## L11 PtCu, for T = 300 K
r2SCAN meta-GGA results
third- to second-order force ratio F$_3$/F$_2$ in percent at classical thermal displacements: 18
percent of heat-carrying phonon scattering due to four-phonon processes: 10
Wigner coherence term as a percentage of total κ$_L$: 1

## Ni2 O8 P2 Sr1 (P$\bar{1}$), for T = 600 K
r2SCAN+U results
third- to second-order force ratio F$_3$/F$_2$ in percent at classical thermal displacements: 19
percent of heat-carrying phonon scattering due to four-phonon processes: 21
Wigner coherence term as a percentage of total κ$_L$: 39